First-principles data

Crystal & Symmetry & Theory & Result \\
\hline
Ag4P2Sr & #166 & r²SCAN & unit cell volume (hexagonal axes) 417.3 Å³; number of atoms in the cell 21 \\
Cd3Rh4Ti & #123 & r²SCAN & unit cell volume (8 atoms) 126.1 Å³; volume per atom 15.76 Å³ \\
Hf3Sb2 & R-3m & r2SCAN+SOC & unit-cell volume (hexagonal axes, Z = 6) 721.3 Å³ \\
AsCr2K2Se6 & #12 & r2SCAN+rVV10 & cell volume 552.9 Å³; number of atoms in the cell 22 \\
F9Li2Rb3Y & #164 & r²SCAN & volume of the conventional unit cell (15 atoms) 225.6 Å³ \\
BaHfNb2O8 & #164 & CHGNet 0.3.0 (machine-learned potential) & unit cell volume 225.0 Å³; number of atoms in the cell 12 \\
AsPdPt5 & #123 & r²SCAN & cell volume 111.4 Å³; number of atoms in the cell 7; volume per atom 15.92 Å³ \\
RhInO4 & P21/c & MACE-MPA-0 (machine-learned potential) & cell volume (Z = 2) 145.9 Å³ \\
AlCo6Ni & #123 & GGA-PBEsol & unit cell volume (Z = 1) 85.16 Å³ \\
Mg2CdPb & F-43m & GGA-PBEsol & unit cell volume (Z = 4) 382.2 Å³ \\
MnAlO3 & P-1 & r2SCAN+U & volume of the conventional unit cell 94.20 Å³; number of formula units Z 2 \\
Au2CrO6Pt & #3 & r2SCAN+U & cell volume 245.0 Å³; number of atoms in the cell 20 \\